DFT results

* Zn3MnO4 in Pmmm, no. 47: MACE-MPA-0 (machine-learned potential) volume of the unit cell (Z = 1) 84.75 Å³, volume per atom 10.59 Å³
* BeMgSi2As4 in I-42m: BEEF-vdW volume of the conventional unit cell (16 atoms) 347.6 Å³
* Hf3Mo3C2N4 in P-3m1: r²SCAN cell volume V (12 atoms) 136.8 Å³
* Sn4C5 in I4/m, no. 87: r²SCAN conventional cell volume (18 atoms) 259.6 Å³, volume per atom 14.42 Å³
* Ag in Fm-3m: GGA-PBE (remark: doubtful) unit-cell volume 71.34 Å³, number of atoms in the cell 4, volume per atom 17.83 Å³
* trititanium pentoxide in C2/m, no. 12: r²SCAN volume of the unit cell 346.9 Å³, number of atoms in the cell 32
* V2Nb3MoC4 in P3m1, no. 156: rMS-RPBEl cell volume V (10 atoms) 122.3 Å³
* Ni3AuIn8 in Pm-3m, no. 221: DFT-LDA cell volume V (Z = 1) 233.2 Å³, volume per atom 19.44 Å³